Calculated properties

Crystal	Space group	Case	Method	Result
hexagonal lanthanum oxysulfide	-	at 6 GPa	mBJ	calculated VBM–CBM gap 4.0 eV
BaSbO2Cl	Cmcm, no. 63	-	HSE06 hybrid DFT	calculated VBM–CBM gap 4.0 eV
GaTeI	Pnnm, no. 58	-	r2SCAN+rVV10	electron DOS mass 0.99 m_e; minimum directional electron effective mass 0.23 m_e; electron effective mass in the heaviest direction 1.26 m_e; CB to CB+1 separation ΔE at the CBM k-point 0.16 eV; hole DOS mass 2.11 m_e; mh* along the lightest direction 0.38 m_e
Mg2Ag	Pnma	-	DFT (PBE)	theoretical density 4.34 g/cm3; ΔE vs. competing phases 4 meV/atom; atomization energy per atom 2.02 eV per atom; DOS at EF 0.33 per eV per atom